Calculated properties

Nb12AuSn3 (#47); r²SCAN; magnetization: 0.021 T; spin polarization of the density of states at the Fermi level: 1 %
nickel metasilicate (NiSiO3) (#15), (110) surface plane; r²SCAN+U; E_vac − E_VBM: 7.29 eV
RuBi4I2 (#87), holes; HSE06 + spin-orbit coupling; (S²σ/τ)_max at T = 300 K: 13 ×10¹⁰ W/(m K² s); (S²σ/τ)_max at T = 600 K: 13 ×10¹⁰ W/(m K² s); (S²σ/τ)_max at T = 900 K: 13 ×10¹⁰ W/(m K² s)
UMoO5 (#54); r²SCAN+U; constant-volume specific heat capacity at 298 K: 0.330 J g⁻¹ K⁻¹
famatinite Cu3SbS4 (I-42m); PBEsol + spin-orbit coupling; electrical resistivity along the a axis at 300 K: 72 uOhm cm; ρc(300 K): 110 uOhm cm
CuBeGaTe3 (#8); r²SCAN; D_calc: 5.66 g/cm^3; E_hull (compound itself excluded from the hull): 21 meV atom⁻¹; cohesion energy: 3.25 eV/atom
BaCd2 (#191); LDA; lowest ω_opt(Γ) (< 0 if imaginary): 80.18 cm-1
Zr4FeRh (#97); r²SCAN; average interband ε₂ between 800 and 2500 nm: 60